DFT results

## ordered CdSe$_{0.375}$S$_{0.125}$Te$_{0.5}$ [Pm]
Stillinger-Weber (force field) results
volume: 30.3 Å³ per atom

## PbBPO5 [P3121], electrons
r²SCAN + SOC results
Seebeck coefficient at 600 K (doping 1e+18 per cm³): -714 μV/K
Seebeck coefficient at 600 K (doping 1e+19 per cm³): -516 μV/K
Seebeck coefficient at 600 K (doping 1e+20 per cm³): -319 μV/K
Seebeck coefficient at 600 K (doping 1e+21 per cm³): -132 μV/K

## Mn3V(PO4)6 [R3]
r²SCAN+U results
field gradient Vzz (V): -0.16 ×10²¹ V/m²
field gradient's asymmetry (V): 0.03
quadrupole coupling size (V): 0.197 MHz
highest NQR line (V): 0.042 MHz

## K$_4$NiP$_2$S$_8$ [P$\bar{1}$]
r²SCAN+rVV10 results
electron mass (at 24° from [10−1]): 1.9 m_e
electron mass (at 5° from [101]): 5.4 m_e
electron mass (at 2° from the normal to the ac plane): 36 m_e

## BaAuSbTe3 [P21/m], Bi substituting for Te (next to 1 Au and 2 Sb), 1 in 12
PBEsol+D3 results
calculated gap between filled and empty levels: 0.000 eV

## Sn$_5$Se$_6$ [R$\bar{3}$m], +1% biaxial strain in the (0001) plane
rev-vdW-DF2 results
density of states within about 0.4 eV of the Fermi level: 0.463 states/eV per atom
energy relative to the unstrained cell: 0.823 meV/atom
mean in-plane stress, positive in tension: 0.438 GPa

## Sr$_2$ZrO$_2$S$_2$ [I4/mmm]
HSE06 results
calculated band gap: 3.54 eV

## LaC2 on β-Ga2O3(100)
r²SCAN with HSE06 band edges results
remark: this method failed its lab check
electron barrier: 0.04 eV
hole barrier: 4.14 eV

## Sc$_2$Se [Pnma]
r2SCAN results
calculated band gap: 0.00 eV

## orthorhombic GeS [Pnma], +3% shear strain between [010] and [100]
optB88-vdW results
energy relative to the unstrained cell: 1.038 meV/atom
shear stress: 0.500 GPa

## amorphous Ge21Si19Te60
r²SCAN+rVV10 results
remark: a learned potential made the glass
density: 4.823 g/cm³
Young's modulus: 22.183 GPa
mean coordination: 2.790
mean bond length: 2.598 Å
formation energy: 0.033 eV/atom

## Co$_3$CrO$_8$ [Cc]
r²SCAN+U results
field gradient Vzz (Cr): 6.78 ×10²¹ V/m²
field gradient's asymmetry (Cr): 0.26
quadrupole coupling size (Cr): 24.6 MHz
highest NQR line (Cr): 12.4 MHz